DFT results

| compound | symmetry | system | functional | remark | result |
|---|---|---|---|---|---|
| LuHfF7 | P21 | - | r2SCAN meta-GGA | - | calculated minimum direct energy gap 7.28 eV; calculated E_g (with SOC) 6.58 eV |
| YbPu(BO3)2 | R-3 | - | r2SCAN meta-GGA | - | DOS at the Fermi level (SOC included) 1.03 per eV per atom |
| Sr2Ag4Ga3Sn | P-4m2 | - | r2SCAN meta-GGA | metallic, and in good metals electrons carry most of the heat | bulk/shear modulus ratio 2.70; longitudinal sound velocity 3.64 km s⁻¹; v_t 1.81 km s⁻¹; v_m 2.04 km s⁻¹; Debye temperature 214 K; κ_L,min 0.50 W/(m K) |
| MnP-type MoAs | Pnma | - | r2SCAN meta-GGA | - | intrinsic resistivity at 300 K 57.0 μΩ·cm |
| Cu2MgSnTe4 | I-42m | V_Mg defect, in the growth that favours it most | r2SCAN+rVV10 with HSE06 band edges | further charges may be stable | defect formation energy at mid-gap 0.80 eV |
| Th4Fe13Sn5 | P4/mbm | - | r2SCAN meta-GGA | - | magnetization 0.94 T; spin polarization of the density of states at the Fermi level -26 % |
| InSbS2 | P4/mmm | - | MS-B86bl | - | average volume per atom 23.5 Å³ per atom |
| bonaccordite (Ni2FeO2(BO3)) | - | - | r2SCAN+U | - | net spin moment 0.33 μ_B/atom |
| YGa2 | P6/mmm | - | r2SCAN meta-GGA | - | absorptive part of the interband relative permittivity at 0.5 eV 8.8; absorptive part of the interband relative permittivity at 0.75 eV 9.2; absorptive part of the interband relative permittivity at 1 eV 7.8; absorptive part of the interband relative permittivity at 1.25 eV 11; absorptive part of the interband relative permittivity at 1.5 eV 17; absorptive part of the interband relative permittivity at 2 eV 14 |
| YZr2Al6 | P6/mmm | - | HISS | - | lowest Γ-point phonon frequency excluding acoustic modes (imaginary reported as negative) 136.0 cm-1 |
| Ba2IrO6 | Fm-3m | +1.5% biaxial strain in the (110) plane | r2SCAN+SOC | - | average volume per atom 15.4 Å³ per atom |
| AlB2-type yttrium diboride | - | - | optB88-vdW | - | formation energy per atom -0.64 eV atom⁻¹ |
| PdSO4 | C2/c | at 300 K | r2SCAN meta-GGA | - | a-axis lattice thermal conductivity of a single 100 nm grain 6.2 W/(m K); b-axis κ_ph within one 100 nm crystallite 2.6 W/(m K); c-axis κ_ph within one 100 nm crystallite 5.5 W/(m K) |
| LaBiAl2O6 | Imm2 | - | r2SCAN meta-GGA | - | average electron effective mass 0.41 m0 |
| BaMnAsO6 | P312 | at 300 K | r2SCAN+U | - | percentage ratio of third-order to harmonic forces under classical thermal sampling 17; four-phonon percentage of the total scattering rate of heat-carrying phonons 5; Wigner coherence term as a percentage of total κ_L 5 |
| BaNiGa6 | P4/mmm | - | r2SCAN meta-GGA | - | size of the Ni NMR quadrupolar coupling C_Q 8.77 MHz; highest zero-field quadrupole resonance frequency of the Ni nuclei 4.39 MHz |
| CdGa4Sb4Se | R3m | conduction-band electrons | HSE06 with spin–orbit coupling | - | thermopower at 900 K for a doping level of 1e+18 cm⁻³ -373 μV/K; thermopower at 900 K for a doping level of 1e+19 cm⁻³ -248 μV/K; thermopower at 900 K for a doping level of 1e+20 cm⁻³ -170 μV/K |
| 1T-Nb2CS2 | - | +2.25% shear strain between [1-100] and [0001] | r2SCAN+D3(BJ) | - | mean nearest-neighbour distance 2.333 Å; minimum distance from C to its nearest neighbors 2.231 Å; first-shell C bond distance (max.) 2.234 Å |
| AlB2As3 | I-4m2 | at 10 GPa | GGA-PBEsol | - | lowest Γ-point phonon frequency excluding acoustic modes (imaginary reported as negative) 83.71 cm-1 |
| BaMgSn3 | I-4m2 | - | r2SCAN meta-GGA | - | elastic modulus c11 42.7 GPa; elastic modulus c12 35.0 GPa; elastic modulus c13 35.4 GPa; elastic modulus c33 52.1 GPa; elastic modulus c44 4.2 GPa; elastic modulus c66 11.7 GPa |
| CsAgMoCl6 | P312 | - | HSE06 hybrid DFT | - | calculated minimum direct energy gap 1.30 eV |
| AsNi2GaO6 | R3 | - | r2SCAN meta-GGA | - | net spin moment 0.00 μ_B/atom |
| ReTc | P-6m2 | - | r2SCAN meta-GGA | - | CIELAB lightness L* 82; CIELAB a* 0.00; CIELAB b* -1; C*_ab 1 |
| V3WRu2 | Cmmm | - | r2SCAN meta-GGA | - | V_zz(W) 5.49 ×10²¹ V/m²; tungsten electric field gradient (EFG) asymmetry parameter 0.03 |